Calculations on C2 Cl10 O2 Pt5 in P1, #1 with r2SCAN+D4 yield a conventional cell volume of 440.0 Å³, a number of atoms in the cell of 19 and a volume per atom of 23.16 Å³.
Calculations on NdNpO4 in R-3m with r²SCAN yield a conventional cell volume (hexagonal axes, Z = 3) of 242.6 Å³.
Calculations on Al1 N5 Sc4 in I4/m, #87 with PET-OMAD-S (machine-learned potential) yield a conventional cell volume of 212.5 Å³ and a number of formula units Z of 2.
With r2SCAN+U+rVV10, we obtain for Cl4 Mn1 Na2 in Pbam, #55 a conventional cell volume (14 atoms) of 309.1 Å³ and a volume per atom of 22.08 Å³.
Calculations on half-Heusler ZrIrAs with r²SCAN yield a conventional cell volume of 229.7 Å³ and a number of formula units Z of 4.
Calculations on Co1 K1 O2 in Cmcm, #63 with r2SCAN+rVV10 yield a conventional cell volume of 266.9 Å³ and a number of atoms in the cell of 16.
Calculations on Au1 Ca1 Pt2 Y2 in I4mm, #107 with PET-MAD-S 1.6 (machine-learned potential) yield a conventional cell volume of 528.7 Å³, a number of formula units Z of 4 and a volume per atom of 22.03 Å³.
With r²SCAN, we obtain for Cd1 O6 Rb2 S1 Se1 in R-3m, #166 a conventional cell volume (hexagonal axes) of 1094 Å³ and a number of atoms in the cell of 66.
Calculations on Al3 Ni1 Ru2 in P4/mmm, #123 with GGA-PBEsol yield a conventional cell volume (Z = 1) of 76.48 Å³.
With r²SCAN, we obtain for Al4 Ga1 N5 in P21, #4 a conventional cell volume of 212.0 Å³ and a number of formula units Z of 2.
With r2SCAN+U, we obtain for normal spinel magnesium aluminate a conventional cell volume (56 atoms) of 528.6 Å³.
With WC, we obtain for Hf1 N2 Si1 in P4/mmm, #123 a conventional cell volume of 43.99 Å³ and a number of atoms in the cell of 4.
With PW91, we obtain for ordered LiTa0.5Nb0.5O3 in R3, #146 a conventional cell volume (hexagonal axes) of 326.8 Å³ and a number of atoms in the cell of 30.
With AM05, we obtain for As3 Mg2 Na4 Sb1 Zn2 in Fmm2, #42 a conventional cell volume of 1097 Å³ and a number of formula units Z of 4.
Calculations on AgNbMoO6 in P-1 with r²SCAN yield a conventional cell volume of 247.1 Å³, a number of atoms in the cell of 18 and a volume per atom of 13.73 Å³.
Calculations on Cu1 In4 Pd1 in P4/mmm, #123 with HSE12s yield a conventional cell volume (6 atoms) of 129.4 Å³.
With r²SCAN, we obtain for YBO3 in R-3c a conventional cell volume (hexagonal axes) of 356.4 Å³ and a number of formula units Z of 6.
With rVV10, we obtain for Nb1 Se4 W1 in P-6m2, #187 a conventional cell volume of 132.8 Å³ and a number of atoms in the cell of 6.
Calculations on C1 Pb2 Sn1 in P3m1, #156 with GGA-PBE yield a conventional cell volume (Z = 1) of 106.9 Å³.
With GGA-PBEsol, we obtain for Al2 Ni3 Si1 in P4/mmm, #123 a conventional cell volume (6 atoms) of 68.55 Å³.
Calculations on ordered Sc0.75In0.25N in P4/mmm, #123 with r²SCAN yield a conventional cell volume of 94.37 Å³, a number of atoms in the cell of 8 and a volume per atom of 11.80 Å³.
With PET-OMAD-S (machine-learned potential), we obtain for ordered Si0.375Ge0.625 in Cm, #8 a conventional cell volume (16 atoms) of 345.5 Å³.
With r2SCAN+U, we obtain for NiMnO(PO4) in C2/c a conventional cell volume (Z = 4) of 345.9 Å³.
Calculations on Al2 Ga1 P2 Sb1 in Cm, #8 with GGA-PBEsol yield a conventional cell volume (12 atoms) of 274.0 Å³.